Simulation summary

PBEsol predicts that orthorhombic silicon carbide in #44 has a unit-cell volume of 90.10 Å³ and a number of formula units Z of 4.
MACE-MPA-0 (machine-learned potential) predicts that tetragonal La2ScAlO6 in #123 has a unit cell volume of 122.9 Å³ and a number of formula units Z of 1.